Calculated properties

## rhombohedral O4PPr3Zn (R-3m)
DFT (r2SCAN) results
cell volume (hexagonal axes, Z = 6): 917.5 Å³
volume per atom: 16.99 Å³

## monoclinic Cs2Li2O4Th (C2/m)
DFT (LDA) results
cell volume (Z = 2): 294.5 Å³
volume per atom: 16.36 Å³

## Ir3S4 (C2/m)
DFT (r2SCAN) results
cell volume: 676.2 Å³
number of atoms in the cell: 42

## trigonal Cl6CsInMg (P312)
r2SCAN+rVV10 results
cell volume: 284.6 Å³
number of atoms in the cell: 9

## RhNbO4 (I41md)
DFT (r2SCAN) results
cell volume: 269.0 Å³
number of formula units Z: 4

## orthorhombic AcLaO2Te (Cmcm)
hybrid DFT (HSE06) results
cell volume (Z = 4): 468.8 Å³
volume per atom: 23.44 Å³

## orthorhombic PbSi3 (Fmm2)
DFT (r2SCAN) results
cell volume: 411.1 Å³
number of formula units Z: 4

## tetragonal Hf3Sc2Zn (P4/mmm)
DFT (PBEsol) results
cell volume: 123.1 Å³
number of atoms in the cell: 6

## monoclinic Au2ORb6 (P2_1/c)
DFT (r2SCAN) results
cell volume (Z = 2): 769.9 Å³

## trigonal AlAs3In3N (P3m1)
CHGNet 0.3.0 (machine-learned potential) results
cell volume: 193.4 Å³
number of atoms in the cell: 8

## tetragonal Br6LuNaRb2 (I4/m)
r2SCAN+rVV10 results
cell volume: 660.4 Å³
number of atoms in the cell: 20

## trigonal BeSe3Zn2 (P3m1)
hybrid DFT (HSE06) results
cell volume: 126.4 Å³
number of formula units Z: 1
volume per atom: 21.07 Å³

## tetragonal CrMnO6V (P-42_1m)
r2SCAN+U results
cell volume (18 atoms): 172.3 Å³

## trigonal Al5N6Y (P-3m1)
DFT (LDA) results
cell volume: 109.1 Å³
number of atoms in the cell: 12

## tetragonal Ir2PrTi2 (I4/mmm)
DFT (r2SCAN) results
cell volume: 198.0 Å³
number of atoms in the cell: 10

## PdAsS (P213)
DFT (LDA) results
cell volume (Z = 4): 203.5 Å³

## Hf2Au2Al3Ga (Fmmm)
DFT (r2SCAN) results
cell volume (32 atoms): 544.1 Å³

## rock-salt lead selenide (Fm-3m)
DFT (r2SCAN) results
cell volume (8 atoms): 235.7 Å³
volume per atom: 29.46 Å³

## trigonal selenium (P3_221)
PBEsol+D3(BJ) results
cell volume: 66.94 Å³
number of atoms in the cell: 3
volume per atom: 22.31 Å³

## orthorhombic CoMnSb2 (Pmma)
DFT (r2SCAN) results
cell volume: 151.8 Å³
number of atoms in the cell: 8
volume per atom: 18.98 Å³

## tetragonal Cd4LaMg2Y (P4/mmm)
DFT (PBEsol) results
cell volume: 188.0 Å³
number of formula units Z: 1
volume per atom: 23.50 Å³

## orthorhombic GePt2Si (Pmc2_1)
MACE-MPA-0 (machine-learned potential) results
cell volume (16 atoms): 255.2 Å³

## orthorhombic MnMoO4 (Cmmm)
PET-OMat-S (machine-learned potential) results
cell volume (Z = 2): 137.8 Å³

## orthorhombic MoNi (Pmma)
rVV10 results
cell volume (Z = 2): 53.81 Å³